Calculated properties

| crystal | space group | method | result |
|---|---|---|---|
| RbTlMnBr₆ | P3̄1c | r²SCAN + spin-orbit coupling | orbital moments (spins along c, Mn) 0.043 μB; orbital moments (spins along [1 −1 0], Mn) 0.048 μB |
| ZrRu₄Zn₂Ge | P4/mmm | r²SCAN + spin-orbit coupling | orbital moments (spins along a, Zr) -0.001 μB |
| Mn₄Co₇As₆ | Im3̄m | r²SCAN + spin-orbit coupling | orbital moments (spins along a, Mn) 0.010 μB; orbital moments (spins along a, As) 0.002 μB |
| VCrIrPt | Pmmm | r²SCAN + spin-orbit coupling | orbital moments (spins along b, V) -0.007 μB; orbital moments (spins along b, Cr) 0.048 μB; orbital moments (spins along b, Pt) -0.005 μB; orbital moments (spins along c, V) -0.019 μB; orbital moments (spins along c, Cr) 0.035 μB |
| Mg₂VNi₉ | P4/mmm | r²SCAN + spin-orbit coupling | orbital moments (spins along c, V) -0.003 μB; orbital moments (spins along a, V) -0.001 μB |
| Mn₂VGa | P4/mmm | r²SCAN + spin-orbit coupling | orbital moments (spins along c, V) -0.021 μB; orbital moments (spins along a, V) -0.021 μB |
| Sc₂TaMn₅B₂ | P4/mbm | r²SCAN + spin-orbit coupling | orbital moments (spins along c, Ta) -0.049 μB; orbital moments (spins along a, Ta) -0.055 μB |
| MnBr2Cl2 | C2/c | r²SCAN + spin-orbit coupling | orbital moments (spins along [0.04 0 1], Br) -0.004 μB |
| La₂Cr₂C₂N | C2/m | r²SCAN + spin-orbit coupling | orbital moments (spins along [0.72 0 1], Cr) -0.012 μB; orbital moments (spins along b, Cr) -0.022 μB |
| LaRh2O6 | P-31m | r²SCAN + spin-orbit coupling | orbital moments (spins along c, Rh) 0.049 μB; orbital moments (spins along [1 −1 0], Rh) 0.064 μB |
| Fe2HfSb | P63/mmc | r²SCAN + spin-orbit coupling | orbital moments (spins along c, Fe) 0.066 μB; orbital moments (spins along c, Hf) -0.008 μB; orbital moments (spins along [120], Fe) 0.069 μB |
| NiPd₄ | R3̄m | r²SCAN + spin-orbit coupling | orbital moments (spins along c, Ni) 0.068 μB; orbital moments (spins along a, Ni) 0.057 μB |
| CrTi₂S₄ | C2/m | r²SCAN + spin-orbit coupling | orbital moments (spins along b, Ti) -0.008 μB; orbital moments (spins along [−0.12 0 1], Ti) -0.007 μB |
| TiPdAs | P6̄2m | r²SCAN + spin-orbit coupling | orbital moments (spins along c, Ti) -0.002 μB; orbital moments (spins along a, Ti) -0.005 μB |
| Cr₃MnRh₄ | I4/mmm | r²SCAN + spin-orbit coupling | orbital moments (spins along c, Rh) 0.003 μB; orbital moments (spins along a, Rh) 0.001 μB |
| TiCrAg | P4/nmm | r²SCAN + spin-orbit coupling | orbital moments (spins along c, Ti) -0.005 μB; orbital moments (spins along a, Ti) -0.004 μB |
| Li3Cr2TiO6 | P-1 | r²SCAN + spin-orbit coupling | orbital moments (spins along [−0.03 1 −0.45], Cr) -0.024 μB; orbital moments (spins along [−0.03 1 −0.45], Ti) -0.012 μB; orbital moments (spins along [0.13 0.73 1], Cr) -0.022 μB; orbital moments (spins along [0.13 0.73 1], Ti) -0.009 μB |
| LaFeGa₆ | P4/mmm | r²SCAN + spin-orbit coupling | orbital moments (spins along a, Fe) 0.052 μB |
| VMn2CoIr2Ga2 | P-4m2 | r²SCAN + spin-orbit coupling | orbital moments (spins along [110], Ga) 0.002 μB |
| Mn₂CoIr₉ | P4/mmm | r²SCAN + spin-orbit coupling | orbital moments (spins along c, Mn) 0.072 μB; orbital moments (spins along [110], Mn) 0.074 μB |
| Cr₂NiPt₅ | Pbam | r²SCAN + spin-orbit coupling | orbital moments (spins along c, Cr) 0.104 μB; orbital moments (spins along c, Ni) 0.014 μB; orbital moments (spins along a, Cr) 0.106 μB; orbital moments (spins along a, Ni) 0.016 μB |
| ScNiRhPd | Pmmm | r²SCAN + spin-orbit coupling | orbital moments (spins along c, Ni) 0.058 μB; orbital moments (spins along a, Ni) 0.048 μB |
| CuMn₅Se₈ | F4̄3m | r²SCAN + spin-orbit coupling | orbital moments (spins along a, Cu) 0.009 μB |
| Ra₂GdOsO₆ | Fm3̄m | r²SCAN + spin-orbit coupling | orbital moments (spins along c, O) 0.007 μB |
| V₃CrCo₁₂ | P4/mmm | r²SCAN + spin-orbit coupling | orbital moments (spins along a, Cr) -0.004 μB |
| CoMn₂Ti₂S₈ | C2/m | r²SCAN + spin-orbit coupling | orbital moments (spins along b, Co) 0.056 μB |
| InAlCrF₆ | C2 | r²SCAN + spin-orbit coupling | orbital moments (spins along [1 0 −0.89], Cr) -0.036 μB |
| VMnNi₁₄ | P4/mmm | r²SCAN + spin-orbit coupling | orbital moments (spins along c, V) -0.017 μB; orbital moments (spins along a, V) -0.011 μB |
| Na₂Cu(CO₃)(SO₄) | P2₁/m | r²SCAN + spin-orbit coupling | orbital moments (spins along [1 0 0.82], Cu) 0.026 μB; orbital moments (spins along [1 0 −0.41], Cu) 0.028 μB |
| Y₂NiRh₃ | P6₃/mmc | r²SCAN + spin-orbit coupling | orbital moments (spins along c, Ni) 0.034 μB; orbital moments (spins along a, Ni) 0.030 μB |
| Mn₄CrSe₈ | R3̄m | r²SCAN + spin-orbit coupling | orbital moments (spins along c, Cr) -0.010 μB |
| Pd6PtAg | P4/mmm | r²SCAN + spin-orbit coupling | orbital moments (spins along c, Ag) 0.005 μB; orbital moments (spins along a, Ag) 0.006 μB |